Computed values

Formula & Symmetry & Method & Result \\
\hline
Sr2Pd3PtSi4 & P-4m2 & r²SCAN & ε_2^inter(3 eV) 4.2; ε_2^inter(5 eV) 5.7 \\
GaAu₉Ag₂ & #123 & r²SCAN & ε_2^inter(0.5 eV) 102; ε_2^inter(0.75 eV) 36; ε_2^inter(1 eV) 17; ε_2^inter(1.25 eV) 12; ε_2^inter(1.5 eV) 8.1; ε_2^inter(2 eV) 4.6 \\
Al₂Co₉Nb & #123 & r²SCAN & ε_2^inter(0.5 eV) 73; ε_2^inter(0.75 eV) 39; ε_2^inter(1 eV) 30; ε_2^inter(1.25 eV) 33; ε_2^inter(1.5 eV) 32; ε_2^inter(2 eV) 27 \\
Pd₂MgSb & #225 & r²SCAN & ε_2^inter(3 eV) 14; ε_2^inter(5 eV) 6.0 \\
InAuHf₄ & #123 & r²SCAN & ε_2^inter(3 eV) 16; ε_2^inter(5 eV) 8.2 \\
GaIrTa & #187 & r²SCAN & ε_2^inter(0.5 eV) 19; ε_2^inter(0.75 eV) 9.1; ε_2^inter(1 eV) 3.3; ε_2^inter(1.25 eV) 3.8; ε_2^inter(1.5 eV) 8.7; ε_2^inter(2 eV) 10 \\
Mo₃WVNb & #11 & r²SCAN & ε_2^inter(3 eV) 20; ε_2^inter(5 eV) 19 \\
Co₄BP₃ & #6 & r²SCAN & ε_2^inter(3 eV) 13; ε_2^inter(5 eV) 14 \\
SnCu₃Ni₄ & #51 & r²SCAN & ε_2^inter(0.5 eV) 65; ε_2^inter(0.75 eV) 54; ε_2^inter(1 eV) 40; ε_2^inter(1.25 eV) 32; ε_2^inter(1.5 eV) 26; ε_2^inter(2 eV) 16 \\
CrW₄Ta₅ & #123 & r²SCAN & ε_2^inter(3 eV) 19; ε_2^inter(5 eV) 21 \\
Y6Sb2PTe3 & C2/m & r2SCAN+rVV10 & ε_2^inter(0.5 eV) 36; ε_2^inter(0.75 eV) 21; ε_2^inter(1 eV) 12; ε_2^inter(1.25 eV) 5.8; ε_2^inter(1.5 eV) 3.3; ε_2^inter(2 eV) 5.1 \\
SnGaIn₃ & #11 & r²SCAN & ε_2^inter(3 eV) 6.9; ε_2^inter(5 eV) 1.5 \\
AgY₆S₅ & #12 & r²SCAN & ε_2^inter(3 eV) 2.9; ε_2^inter(5 eV) 3.6 \\
Y2Pt4GaSn3 & P-4m2 & r²SCAN & ε_2^inter(3 eV) 10; ε_2^inter(5 eV) 7.0 \\
Zr₆CO & #155 & r²SCAN & ε_2^inter(3 eV) 12; ε_2^inter(5 eV) 8.4 \\
Ag₄Sr₃Ge₂ & #12 & r²SCAN & ε_2^inter(3 eV) 4.5; ε_2^inter(5 eV) 4.1 \\
Ir₃Mg₃Si₈ & #216 & r²SCAN & ε_2^inter(0.5 eV) 37; ε_2^inter(0.75 eV) 14; ε_2^inter(1 eV) 7.6; ε_2^inter(1.25 eV) 22; ε_2^inter(1.5 eV) 20; ε_2^inter(2 eV) 20 \\
InMg₁₄Sc & #123 & r²SCAN & ε_2^inter(0.5 eV) 166; ε_2^inter(0.75 eV) 96; ε_2^inter(1 eV) 52; ε_2^inter(1.25 eV) 34; ε_2^inter(1.5 eV) 24; ε_2^inter(2 eV) 11 \\
PdBa & #194 & r²SCAN & ε_2^inter(3 eV) 8.3; ε_2^inter(5 eV) 3.4 \\
Cu₃Mg₂Ge₂ & #12 & r²SCAN & ε_2^inter(0.5 eV) 52; ε_2^inter(0.75 eV) 43; ε_2^inter(1 eV) 35; ε_2^inter(1.25 eV) 26; ε_2^inter(1.5 eV) 27; ε_2^inter(2 eV) 22 \\
Ni₃Sr & #166 & r²SCAN & ε_2^inter(0.5 eV) 64; ε_2^inter(0.75 eV) 25; ε_2^inter(1 eV) 25; ε_2^inter(1.25 eV) 21; ε_2^inter(1.5 eV) 15; ε_2^inter(2 eV) 12 \\
Al₂CuTi₃C & #227 & r²SCAN & ε_2^inter(3 eV) 15; ε_2^inter(5 eV) 11 \\
Hf2Zn3Ga3 & Pmmm & r²SCAN & ε_2^inter(0.5 eV) 12; ε_2^inter(0.75 eV) 12; ε_2^inter(1 eV) 11; ε_2^inter(1.25 eV) 11; ε_2^inter(1.5 eV) 14; ε_2^inter(2 eV) 23 \\
ScY₂ & #160 & r²SCAN & ε_2^inter(0.5 eV) 46; ε_2^inter(0.75 eV) 34; ε_2^inter(1 eV) 29; ε_2^inter(1.25 eV) 27; ε_2^inter(1.5 eV) 24; ε_2^inter(2 eV) 19 \\